Computed values

According to DFT (r2SCAN), tetragonal ScMnCoC2 (I-4m2) has an ωp of 4.09 eV, a vF,rms of 3.75 ×10⁵ m/s, a product of resistivity and mean free path of 11.5 ×10⁻¹⁶ Ω m², a smallest principal plasma frequency of 3.94 eV, a largest intraband plasma frequency of 4.37 eV and a resistivity × MFP along the best axis of 10.3 ×10⁻¹⁶ Ω m².
According to DFT (r2SCAN), trigonal Hf2TiRh3 (P-3m1) has a width of the hyperbolic region of 0.00 eV and an average imaginary part of the interband relative permittivity (800–2500 nm) of 20.
According to hybrid DFT (HSE06), rhombohedral LiInSe2 (R-3m) has a computed minimum direct band gap of 1.862 eV. In experiments on LiInSe2 (orthorhombic, Pna21), the band gap is 2.86 eV (direct).
According to r²SCAN+U and HSE06, goethite (FeO(OH)) (Pnma) has a static dielectric constant of 13.0. In the lab, it shows a static permittivity of 11.7 (goethite, average value, mineral powder).